* BaLaCr2O8 (space group C2): DFT-r2SCAN Curie temperature 51 K, mean field temperature 69 K, Curie Weiss temperature 69 K, magnon bandwidth 125 meV
* Mg2CrV3S8 (space group R-3m): DFT-r2SCAN Curie temperature 101 K, mean field temperature 174 K, Curie Weiss temperature 169 K, magnon bandwidth 64 meV, spin wave stiffness 57 meV Å², exchange stiffness 0.76 pJ/m